Calculated properties

- Pb2CGe (P3m1): PBEsol frequency of the lowest Γ-point optical mode (negative values denote imaginary frequencies) 14.15 cm^-1
- Fr$_{2}$NaScBr$_{2}$Cl$_{4}$ (I4/mmm, tetragonal): r2SCAN frequency of the lowest Γ-point optical mode (negative values denote imaginary frequencies) 28.75 cm^-1, one-third of the trace of the high-frequency dielectric tensor 2.960, zero-frequency electronic refractive index (directional average) 1.720, birefringence n$_{∥}$ − n$_{⊥}$ relative to the optic axis 0.017
- Hf$_{2}$ZrSSe$_{5}$ (P3m1, trigonal): r2SCAN+D3(BJ) frequency of the lowest Γ-point optical mode (negative values denote imaginary frequencies) 18.39 cm^-1
- Cu$_{3}$Sn (Pm$\bar{3}$m, cubic): r2SCAN frequency of the lowest Γ-point optical mode (negative values denote imaginary frequencies) 109.4 cm^-1
- Sr$_{2}$Ni$_{3}$Ag$_{4}$ (Fmmm, orthorhombic): MACE-MPA-0 (machine-learned potential) frequency of the lowest Γ-point optical mode (negative values denote imaginary frequencies) 34.12 cm^-1
- boron monosulfide (P$\bar{3}$m1, trigonal): LDA frequency of the lowest Γ-point optical mode (negative values denote imaginary frequencies) 205.0 cm^-1
- HfZr$_{2}$S$_{5}$Se (P3m1, trigonal): rVV10 frequency of the lowest Γ-point optical mode (negative values denote imaginary frequencies) 21.43 cm^-1
- TaMnRu$_{2}$ (P4/mmm, tetragonal): HSE06 frequency of the lowest Γ-point optical mode (negative values denote imaginary frequencies) 130.9 cm^-1
- bismuth sulfide (R$\bar{3}$c, rhombohedral), uniaxial [0001] strain of +0.8%: PBEsol frequency of the lowest Γ-point optical mode (negative values denote imaginary frequencies) 44.24 cm^-1
- TlFeB$_{2}$O$_{6}$ (R$\bar{3}$, rhombohedral): PBEsol (remark: not the ground state) frequency of the lowest Γ-point optical mode (negative values denote imaginary frequencies) 135.7 cm^-1
- ZrMoNiSi3 (Amm2), on the lattice of ZrHfNiSi3: HSE06 frequency of the lowest Γ-point optical mode (negative values denote imaginary frequencies) 118.9 cm^-1
- V$_{3}$NiN (Pm$\bar{3}$m, cubic): BEEF-vdW frequency of the lowest Γ-point optical mode (negative values denote imaginary frequencies) 152.4 cm^-1
- Mg$_{4}$Nb$_{2}$O$_{9}$ (P6$_{3}$/m, hexagonal): PBEsol frequency of the lowest Γ-point optical mode (negative values denote imaginary frequencies) -135.3 cm^-1, one-third of the trace of the high-frequency dielectric tensor 3.924, zero-frequency electronic refractive index (directional average) 1.981, birefringence n$_{∥}$ − n$_{⊥}$ relative to the optic axis -0.148
- Cr$_{3}$Mo$_{2}$WB$_{6}$ (C2, monoclinic), same cell size and shape as Ta$_{3}$Mo$_{2}$WB$_{6}$: r2SCAN frequency of the lowest Γ-point optical mode (negative values denote imaginary frequencies) 139.0 cm^-1
- Rb$_{2}$CaCl$_{2}$I$_{2}$ (I4/mmm, tetragonal), at a pressure of 1.5 GPa: PBEsol frequency of the lowest Γ-point optical mode (negative values denote imaginary frequencies) 32.76 cm^-1, one-third of the trace of the high-frequency dielectric tensor 3.192, zero-frequency electronic refractive index (directional average) 1.787, birefringence n$_{∥}$ − n$_{⊥}$ relative to the optic axis 0.049
- Nb6Mn4CoPd (I4/mmm): r2SCAN frequency of the lowest Γ-point optical mode (negative values denote imaginary frequencies) 71.13 cm^-1
- Ga$_{4}$AlP$_{5}$ (I$\bar{4}$, tetragonal): PET-OMAD-S (machine-learned potential) frequency of the lowest Γ-point optical mode (negative values denote imaginary frequencies) 105.6 cm^-1
- anatase hafnium oxide, at a pressure of 12 GPa: optB88-vdW frequency of the lowest Γ-point optical mode (negative values denote imaginary frequencies) 114.6 cm^-1
- Cd$_{2}$Zr$_{3}$O$_{8}$ (C2/m, monoclinic), uniaxial [001] strain of -1.6%: PBEsol frequency of the lowest Γ-point optical mode (negative values denote imaginary frequencies) 86.62 cm^-1, one-third of the trace of the high-frequency dielectric tensor 4.562, zero-frequency electronic refractive index (directional average) 2.136
- KIF$_{2}$ (P6$_{3}$/mmc, hexagonal), -1.5% isotropic strain within the (10$\bar{1}$0) plane: WC frequency of the lowest Γ-point optical mode (negative values denote imaginary frequencies) -26.33 cm^-1
- YSH (P6$_{3}$/mmc, hexagonal), -1% isotropic strain within the (11$\bar{2}$0) plane: r2SCAN frequency of the lowest Γ-point optical mode (negative values denote imaginary frequencies) 128.5 cm^-1
- Ga$_{5}$N$_{2}$As$_{2}$Sb (R3m, rhombohedral): PBEsol frequency of the lowest Γ-point optical mode (negative values denote imaginary frequencies) 34.55 cm^-1
- manganese aluminum (P4/mmm, tetragonal): LDA frequency of the lowest Γ-point optical mode (negative values denote imaginary frequencies) 347.5 cm^-1
- D019 Fe3Sn (P63/mmc): PBEsol frequency of the lowest Γ-point optical mode (negative values denote imaginary frequencies) 108.6 cm^-1
- BAl4Sb5 (I-4): PBEsol frequency of the lowest Γ-point optical mode (negative values denote imaginary frequencies) 77.39 cm^-1, one-third of the trace of the high-frequency dielectric tensor 12.97, zero-frequency electronic refractive index (directional average) 3.602
- V$_{5}$Al (Cmmm, orthorhombic), at a pressure of 15 GPa: PBEsol frequency of the lowest Γ-point optical mode (negative values denote imaginary frequencies) 159.1 cm^-1
- In$_{2}$GaAlSb$_{3}$As (P1, triclinic), +2% equibiaxial strain in (001), other strain components zero: r2SCAN frequency of the lowest Γ-point optical mode (negative values denote imaginary frequencies) 54.96 cm^-1
- Al$_{5}$As$_{4}$Sb (I$\bar{4}$m2, tetragonal): PBEsol frequency of the lowest Γ-point optical mode (negative values denote imaginary frequencies) 56.96 cm^-1
- Ruddlesden–Popper NaLaTiO$_{4}$: r2SCAN frequency of the lowest Γ-point optical mode (negative values denote imaginary frequencies) 68.01 cm^-1, one-third of the trace of the high-frequency dielectric tensor 4.215, zero-frequency electronic refractive index (directional average) 2.053, birefringence n$_{∥}$ − n$_{⊥}$ relative to the optic axis -0.103
- Nb2Pt (I4/mcm): HSE06 frequency of the lowest Γ-point optical mode (negative values denote imaginary frequencies) 97.37 cm^-1
- TaReS$_{2}$Se$_{2}$ (P3m1, trigonal): HSE06+D3(BJ) frequency of the lowest Γ-point optical mode (negative values denote imaginary frequencies) 32.22 cm^-1
- Mg$_{2}$PbSiSb$_{4}$ (I$\bar{4}$, tetragonal), +1.6% isotropic strain within the (001) plane: PET-MAD-S 1.6+D3(BJ) (machine-learned potential) frequency of the lowest Γ-point optical mode (negative values denote imaginary frequencies) 42.23 cm^-1